With r²SCAN, we obtain for orthorhombic Bi3 I2 O4 Rb1 (Amm2, #38) an effective hole mass parallel to a of 0.70 m_0 and an effective mass of holes in the b direction of 0.76 m_0.
Calculations on Cu2SiSe3 (Cmc21) with r²SCAN yield an effective hole mass parallel to a of 0.63 m_0, an effective mass of holes in the b direction of 0.82 m_0 and a hole effective mass along [001] of 0.99 m_0.
With r²SCAN+rVV10, we obtain for triclinic Ag2 Cl8 Cs1 Nb1 (P-1, #2) a hole effective mass at 14° from the b axis of 0.65 m_0, a hole effective mass along a direction 15° from [111] of 3.0 m_0 and a hole effective mass along a direction 15° from [10−1] of 12 m_0.
Calculations on Ag3SBr (Cmcm) with r²SCAN yield an effective mass of holes in the b direction of 0.69 m_0, an effective hole mass parallel to a of 0.80 m_0 and a hole effective mass along [001] of 1.3 m_0.
With r²SCAN, we obtain for monoclinic Ag1 Al2 O6 P1 (C2/c, #15) a hole effective mass at 5 degrees from the crystallographic c direction of 5.3 m_0, an effective mass of holes in the b direction of 8.7 m_0 and an effective mass of holes at 5° to the bc-plane normal of 12 m_0.
With r²SCAN+rVV10, we obtain for monoclinic C6H14N4O8S2 (Cc, #9) a hole effective mass along [001] of 6.3 m_0.
With r²SCAN, we obtain for HgZn3(CO3)4 (R32) an in-plane (ab) hole effective mass of 4.5 m_0 and a hole effective mass along [001] of 8.1 m_0.
Calculations on monoclinic Ag1 Cr1 F6 Sr1 (P21/c, #14) with r²SCAN+U yield a hole eff. mass (2° from a) of 6.4 m_0, an effective mass of holes in the b direction of 17 m_0 and a hole eff. mass (2° from ab-plane normal) of 40 m_0.